Computed values

r²SCAN predicts that a neutral K vacancy in K2Ru(SO4)2·6H2O (P21/c) (K-rich) has an energy of formation with atoms fixed at their unrelaxed positions of 2.97 eV.

LAK gives TlHgNO<sub>3</sub>Cl<sub>2</sub> (P6<sub>3</sub>/mmc) (remark: doubtful: it includes the strain energy of another functional's geometry) an enthalpy of formation of -0.72 eV per atom.

r²SCAN predicts that NiPd<sub>6</sub>Sb (C2/m) has a Ni magnetic moment of 1.21 μB.

r²SCAN gives monazite-type samarium phosphate a 11 component of the elastic stiffness tensor in Voigt notation of 272 GPa, a 12 component of the elastic stiffness tensor in Voigt notation of 74.0 GPa, a 13 component of the elastic stiffness tensor in Voigt notation of 84.3 GPa, a 22 component of the elastic stiffness tensor in Voigt notation of 246 GPa, a 23 component of the elastic stiffness tensor in Voigt notation of 82.9 GPa and a 33 component of the elastic stiffness tensor in Voigt notation of 205 GPa.

PBEsol+SOC gives shandite-type Ni<sub>3</sub>Sn<sub>2</sub>S<sub>2</sub> (R-3m) a phonon energy ħω below which 50% of the resistivity ρ(77 K) arises of 13 meV.

r²SCAN predicts that CaNbSi<sub>2</sub>O<sub>7</sub> (C2) has a shear elastic modulus of 62.3 GPa, a Young's modulus of 165 GPa, a lateral contraction ratio ν of 0.32, a D<sub>calc</sub> of 3.75 g cm⁻³, a bulk modulus of 151 GPa and a universal elastic anisotropy (A<sub>U</sub>) of 1.5.

r²SCAN predicts that ErNiP (P6<sub>3</sub>/mmc) has a plasma frequency ω<sub>p</sub> of 3.7 eV, a root-mean-square Fermi velocity of 0.44 ×10⁶ m/s, a sum of the spin-up and spin-down DOS at the Fermi energy of 0.44 per eV per atom, a λ of 0.33, a transport EPC parameter of 0.35 and a median phonon energy weighted by α_tr²F(ω)/ω of 18 meV.

HSE06 gives H at an interstitial site in Cu<sub>2</sub>CdGeSe<sub>2</sub>S<sub>2</sub> (Fmm2) an ε(1+/1-) − E<sub>v</sub> of 1.10 eV and an E<sub>c</sub> − ε(1+/1-) of 0.12 eV.